Computed values

| Compound | Space group | Theory | Result |
|---|---|---|---|
| hexagonal AsNaZn | P6₃/mmc | WC | cell volume V 129.8 Å³; number of atoms in the cell 6 |
| orthorhombic CoMn₂Ni | Pmmm | MEAM (force field) | volume of the unit cell (Z = 1) 46.18 Å³ |